Calculated properties

When C20H12N4NiS8 [P-1] is calculated with r2SCAN+D3(BJ) (remark: other calculations of this phase find no net moment), the magnetic moment is 0.90 μB per formula unit. We ran r2SCAN+rVV10 on CrSbSe3 [Pnma] and found that its magnetic moment is 3.0 μB per formula unit. When Cu2Ga2TeSe3 [C2] is calculated with r2SCAN+rVV10, the magnetic moment is 0.00 μB per formula unit. When Cs2Ge3O7 [P-42_1m] is calculated with r2SCAN+rVV10, the magnetic moment is 0.00 μB per formula unit.